Calculated properties

- tetragonal AgHfPd in I4mm, tetragonal: r2SCAN meta-GGA quadrupole coupling size (Pd) 102 MHz, highest NQR line (Pd) 30.6 MHz, field gradient Vzz (Ag) -4.69 ×10²¹ V/m², field gradient's asymmetry (Ag) 0.00
- MnSnGeO5 in C2/c: r²SCAN+U Neel temperature 9.4 K, mean field temperature 14 K, Curie Weiss temperature -14 K, magnon bandwidth 1.4 meV, fastest magnon speed 0.86 km/s, slowest magnon speed 0.45 km/s
- monoclinic N6Ta5Zr3 in C2/m, monoclinic: GGA-PBEsol elastic Debye temperature 472.0 K
- tetragonal AlW2 in I4/mcm, tetragonal: GGA-PBEsol density 14.45 g/cm³, mean distance to the nearest neighbour 2.561 Å, lattice constant a 6.046 Å, lattice constant c 4.962 Å, mean distance from the Al site to its 10 nearest neighbours 2.577 Å
- monoclinic Pb4(CO3)Cl6·H2O in P21/m, monoclinic, neutral vacancy on the Pb sublattice, Wyckoff 2e, x = 0.25, y = 0.25, z = 0.99, lead-rich growth conditions: r²SCAN+rVV10 change of net moment 0.0 μB
- hexagonal LuPt5 in P6/mmm, hexagonal: WC (remark: doubtful: it includes the strain energy of another functional's geometry) formation energy -0.6 eV/atom
- monoclinic B2O4Pb (101) surface in P21/c, monoclinic: r2SCAN meta-GGA surface energy 0.5 J/m2
- Zr2NbBi in P4/mmm: r2SCAN meta-GGA density of states within about 0.2 eV of the Fermi level 0.584 states/eV per atom, mean Fermi velocity 4.409 10⁵ m/s